Calculated properties

Calculations on tetragonal Cr2Mn3Ga in P4/mmm, tetragonal with r2SCAN yield a saturation magnetic polarisation J_s of 0.66 T and a spin polarisation at the Fermi level of -14 %.
Calculations on orthorhombic Ce3PuO8 in Cmmm, orthorhombic with r2SCAN yield a saturation magnetic polarisation J_s of 0.29 T.
Calculations on tetragonal CoRh4Al5 in P4/mmm, tetragonal with r2SCAN yield a saturation magnetic polarisation J_s of 0.047 T and a spin polarisation at the Fermi level of 13 %.
With r2SCAN, we obtain for cubic LuCu6O8I in Fm-3m, cubic a saturation magnetic polarisation J_s of 0.24 T and a spin polarisation at the Fermi level of 99 %.
With r2SCAN, we obtain for orthorhombic NiPt2 in Pnma, orthorhombic a saturation magnetic polarisation J_s of 0.45 T and a spin polarisation at the Fermi level of -37 %.